{"formula": "Y3AlO6", "sg": "#36", "case": "temperature: 300 K", "xc": "DFT-r2SCAN", "phonon frequency at which cumulative κ_lat reaches 50% of the total [1/cm]": 70, "phonon frequency at which cumulative κ_lat reaches 90% of the total [1/cm]": 203}
{"formula": "SbAsTe3", "sg": "#62", "case": "temperature: 300 K", "xc": "r2SCAN+rVV10", "phonon frequency at which cumulative κ_lat reaches 50% of the total [1/cm]": 25, "phonon frequency at which cumulative κ_lat reaches 90% of the total [1/cm]": 98}
{"formula": "Mg3RuO6", "sg": "#148", "case": "temperature: 300 K", "xc": "DFT-r2SCAN", "phonon frequency at which cumulative κ_lat reaches 50% of the total [1/cm]": 75, "phonon frequency at which cumulative κ_lat reaches 90% of the total [1/cm]": 242}
{"formula": "Sr2PdSn2O8", "sg": "#12", "case": "temperature: 600 K", "xc": "DFT-r2SCAN", "phonon frequency at which cumulative κ_lat reaches 50% of the total [1/cm]": 57, "phonon frequency at which cumulative κ_lat reaches 90% of the total [1/cm]": 149}
{"formula": "zircon-type LuVO4", "sg": "I41/amd", "case": "at 300 K", "xc": "DFT-r2SCAN", "phonon frequency at which cumulative κ_lat reaches 50% of the total [1/cm]": 66, "phonon frequency at which cumulative κ_lat reaches 90% of the total [1/cm]": 220}
{"formula": "CuRhSnSe4", "sg": "#74", "case": "temperature: 300 K", "xc": "DFT-r2SCAN", "phonon frequency at which cumulative κ_lat reaches 50% of the total [1/cm]": 33, "phonon frequency at which cumulative κ_lat reaches 90% of the total [1/cm]": 76}
{"formula": "Sr2Cu(PO4)2", "sg": "#12", "case": "temperature: 300 K", "xc": "DFT-r2SCAN", "phonon frequency at which cumulative κ_lat reaches 50% of the total [1/cm]": 64, "phonon frequency at which cumulative κ_lat reaches 90% of the total [1/cm]": 195}
{"formula": "TbBi2O4Br", "sg": "#123", "case": "temperature: 300 K", "xc": "DFT-r2SCAN", "phonon frequency at which cumulative κ_lat reaches 50% of the total [1/cm]": 57, "phonon frequency at which cumulative κ_lat reaches 90% of the total [1/cm]": 280}
{"formula": "LaMoN3", "sg": "#161", "case": "temperature: 300 K", "xc": "DFT-r2SCAN", "phonon frequency at which cumulative κ_lat reaches 50% of the total [1/cm]": 68, "phonon frequency at which cumulative κ_lat reaches 90% of the total [1/cm]": 319}
{"formula": "K4GeO4", "sg": "#2", "case": "temperature: 300 K", "xc": "DFT-r2SCAN", "phonon frequency at which cumulative κ_lat reaches 50% of the total [1/cm]": 44, "phonon frequency at which cumulative κ_lat reaches 90% of the total [1/cm]": 173}
{"formula": "SrAl2(PO4)2F2", "sg": "P212121", "case": "at 600 K", "xc": "DFT-r2SCAN", "phonon frequency at which cumulative κ_lat reaches 50% of the total [1/cm]": 101, "phonon frequency at which cumulative κ_lat reaches 90% of the total [1/cm]": 424}
{"formula": "Ba3Se2S", "sg": "C2/c", "case": "at 300 K", "xc": "r2SCAN+rVV10", "phonon frequency at which cumulative κ_lat reaches 50% of the total [1/cm]": 42, "phonon frequency at which cumulative κ_lat reaches 90% of the total [1/cm]": 85}